PBEsol gives tetragonal FePtPdCo (I-4m2, no. 119) a net magnetic moment of 5.50 μB per formula unit.
OFR2 gives tetragonal BaRuO4 (I41/amd, no. 141) a magnetic moment per formula unit of 0.00 μB.
r2SCAN+rVV10 gives Li2AgP (P63/mmc) a M_tot of 0.00 μB per formula unit.
r2SCAN+rVV10 gives cubic SrLa3SnSe3 (Pm-3m, no. 221) a total spin moment of 0.00 μB/formula unit.
PBEsol predicts that tetragonal SmTeF (P4/nmm, no. 129) (remark: other calculations of this phase find no net moment) has a magnetic moment of 5.27 μB/formula unit.
r²SCAN predicts that monoclinic BaPbBiSbO6 (P21, no. 4) has a net moment m per formula unit of 0.00 μB.
r²SCAN gives hexagonal Sc3Ge (P63/mmc, no. 194) a total magnetic moment of 2.35 μB/formula unit.
r2SCAN+rVV10 predicts that orthorhombic AlCrS3 (Cmc21, no. 36) has a total spin moment of 3.0 μB/formula unit.